| Compound | Symmetry | Case | Method | Remark | Result |
|---|---|---|---|---|---|
| Ti6Al2P | P-62m | neutral Ti vacancy (13-fold site), 54-atom cell, from the pure elements | MS0 | doubtful: it includes the strain energy of another functional's geometry | defect formation enthalpy ΔHf 2.89 eV |
| Nb2N3 | Fddd, #70 | - | r²SCAN | - | formation energy from the elements -1.03 eV per atom |
| HfTi5Pt6 | Cmmm | - | r²SCAN | - | 5d-projected electron count per Hf site in the occupied bands 3.1; occupied Hf 5d band centre relative to EF -3.17 eV; 3d-projected electron count per Ti site in the occupied bands 2.9; occupied Ti 3d band centre relative to EF -2.13 eV; 5d-projected electron count per Pt site in the occupied bands 8.9; occupied Pt 5d band centre relative to EF -4.21 eV |
| Mg5GaSn | P4/mmm | 119Sn Mössbauer spectrum | r²SCAN | - | tin isomer shift referenced to SnO2 or CaSnO3 1.91 mm/s; nuclear quadrupole splitting of Sn 0.23 mm/s; zz component of the Sn electric-field-gradient tensor in its principal axis system -2.73 ×10²¹ V/m²; Sn quadrupolar asymmetry parameter ηQ 0.00 |
| K2OsBr6 | I4/mmm, #139 | - | HSE06 | - | theoretical direct band gap 1.50 eV |
| Sb3TeSe | P2/m, #10 | - | PET-MAD-S 1.6 (machine-learned potential) | doubtful: it relaxed to a cell whose proportions differ from the given one's by over 8% | speed of sound (shear waves, polycrystal) 1.618 km s⁻¹; Debye temperature from elastic constants 173.8 K |
| Na5CoO2Te | P4/mmm, #123 | - | r²SCAN | - | m*_DOS (electrons) 1.2 m0; effective density of states in the conduction band at 300 K 3.5e+19 cm⁻³; energy distance to the next-lowest conduction band with the same spin orientation 0.07 eV; hole effective mass 31 m0; DOS effective mass m*_DOS (holes) 16 m0; effective density of states in the valence band at 300 K 1.6e+21 cm⁻³ |
| Ca2P2S6 | P21/c | S vacancy, site 4e at 0.27 0.69 0.95 | r2SCAN with HSE06 band edges | further charges may be stable | zero-phonon transition energy for electron capture by the q = +1 defect 3.39 eV; relaxation energy E_rel (electron capture, initial charge +1) 0.87 eV; average vibrational quantum for electron capture by a centre of charge +1 42 meV; lower limit on the Huang–Rhys factor for electron capture by a center of charge +1 20.7; classical barrier for nonradiative electron capture in the +1 charge state 1.80 eV; Eem (radiative e⁻ capture, initial charge +1) 2.51 eV |